Computed values

Sc$_{2}$TeSe$_{2}$ (Immm, no. 71) by PBEsol, with HSE06's band energies => acoustic phonons' share of the electrons' resistance, to the nearest 5% 5 %, momentum relaxation time of electrons 19 fs, electron mobility from full matrix elements, along the best axis 86 cm²/(V s), size of the Seebeck coefficient with 10¹⁸ electrons per cm³, by that model 470 μV/K, electrons' density-of-states mass on HSE06's bands 1.25 mₑ, acoustic phonons' share of the holes' resistance, to the nearest 5% 5 %
Ag$_{2}$SiS$_{3}$ (Cc, no. 9) by PBEsol, with HSE06's band energies => acoustic phonons' share of the electrons' resistance, to the nearest 5% 5 %, momentum relaxation time of electrons 37 fs, electron mobility from full matrix elements, along the best axis 310 cm²/(V s), size of the Seebeck coefficient with 10¹⁸ electrons per cm³, by that model 290 μV/K, electrons' density-of-states mass on HSE06's bands 0.24 mₑ, weighted electron mobility, the mobility times the density-of-states mass to the power 3/2 31 cm²/(V s)